Computed values

At the DFT (LDA) level, PbNi$_2$Ti [Fm$\bar{3}$m] shows a density of states within about 0.2 eV of the Fermi level of 0.635 states/eV per atom, a mean Fermi velocity of 3.178 10⁵ m/s, a shear modulus (Hill average) of 27.33 GPa, a Young's modulus (Hill average) of 78.08 GPa, an elastic constant C11 of 196.2 GPa and an elastic constant C12 of 174.8 GPa.
According to SOGGA, SrLi2Pd [Cmcm] has a density of states within about 0.2 eV of the Fermi level of 0.385 states/eV per atom.
According to DFT-r2SCAN, Ni$_2$LaGe [R$\bar{3}$m] (remark: doubtful: the average over energy may be far from the value at the Fermi level itself, and can even change the other way) has a density of states within about 0.2 eV of the Fermi level of 0.657 states/eV per atom.
At the DFT-HSE06 level, Al$_2$Pt$_3$La [P6/mmm] shows a density of states within about 0.2 eV of the Fermi level of 0.292 states/eV per atom.
At the DFT-PBEsol level, TlInS [C2/m] shows a density of states within about 0.2 eV of the Fermi level of 0.203 states/eV per atom.
At the DFT (LDA) level, ZnNiCaSi$_2$ [I$\bar{4}$m2] shows a density of states within about 0.2 eV of the Fermi level of 0.369 states/eV per atom.
At the DFT-HSE06 level, NiCo$_3$Rh$_2$Ti$_2$ [Fmmm] (+2.4% strain applied along the [001] axis) shows a density of states within about 0.2 eV of the Fermi level of 0.328 states/eV per atom, an energy relative to the unstrained cell of 5.312 meV/atom and a uniaxial stress, positive in tension of 6.175 GPa.
At the DFT-r2SCAN level, AlCu$_3$ [I4/mmm] (at the lattice parameters of Co$_3$Al) shows a density of states within about 0.2 eV of the Fermi level of 0.245 states/eV per atom and a mean Fermi velocity of 12.47 10⁵ m/s.
At the DFT-r2SCAN level, GeWS$_2$Se$_2$ [C2/m] shows a density of states within about 0.2 eV of the Fermi level of 0.350 states/eV per atom.
According to AM05, BiTl [I4/m] has a density of states within about 0.2 eV of the Fermi level of 0.569 states/eV per atom.
According to DFT-PBEsol, Al$_5$CuIrTi [P3m1] has a density of states within about 0.2 eV of the Fermi level of 0.447 states/eV per atom.
At the MS-B86bl level, Zr$_4$N (110) [Cmce] (d$_{slab}$ = 8.4 Å) shows a density of states within about 0.2 eV of the Fermi level of 1.091 states/eV per atom.